Simulation summary

PBEsol+DMFT run on anti-CdI2-type Ti₂O finished: γ = 2.997 mJ/(mol K²)
r2SCAN run on CaAu2ZnGa (I-4m2) finished: convex hull distance ΔE_hull = 15 meV atom⁻¹, cohesive energy = 3.21 eV/atom, electronic density of states at the Fermi level N(E_F) = 0.45 per eV per atom, unrenormalised electronic heat capacity coefficient = 5.30 mJ/(mol K²), mass per unit volume = 9.36 g cm⁻³, formation energy with SOC = -0.584 eV/atom
PBEsol+DMFT run on VPtS₄ (C2/m) finished: γ = 17.070 mJ/(mol K²)
r2SCAN run on PrPS4 (I41/acd) finished: S_vib(50 K) = 19.2 J/(mol K), S_vib(100 K) = 56.4 J/(mol K), S_vib(200 K) = 121.8 J/(mol K), S_vib(298 K) = 169.8 J/(mol K), S_vib(600 K) = 265.8 J/(mol K), S_vib(1000 K) = 340.2 J/(mol K)
r2SCAN+U run on Ce3Th2O9 (Cm) finished: electronic density of states at the Fermi level N(E_F) = 0.73 per eV per atom, unrenormalised electronic heat capacity coefficient = 24.1 mJ/(mol K²), mass per unit volume = 7.87 g cm⁻³, N(E_F) including spin-orbit coupling = 0.73 per eV per atom
r2SCAN run on NbRuP (Pnma) finished: convex hull distance ΔE_hull = 0.0 meV atom⁻¹, cohesive energy = 6.30 eV/atom, electronic density of states at the Fermi level N(E_F) = 0.22 per eV per atom, unrenormalised electronic heat capacity coefficient = 1.59 mJ/(mol K²), mass per unit volume = 8.84 g cm⁻³
r2SCAN run on Ca₃AgGe₃ (C2/m) finished: convex hull distance ΔE_hull = 0.0 meV atom⁻¹, cohesive energy = 3.63 eV/atom, electronic density of states at the Fermi level N(E_F) = 0.21 per eV per atom, unrenormalised electronic heat capacity coefficient = 3.50 mJ/(mol K²), mass per unit volume = 4.52 g cm⁻³
r2SCAN run on BaSrRh₂Sn₂ (P4mm) finished: convex hull distance ΔE_hull = 29 meV atom⁻¹, cohesive energy = 4.20 eV/atom, electronic density of states at the Fermi level N(E_F) = 0.92 per eV per atom, unrenormalised electronic heat capacity coefficient = 12.96 mJ/(mol K²), mass per unit volume = 6.67 g cm⁻³, formation energy with SOC = -0.656 eV/atom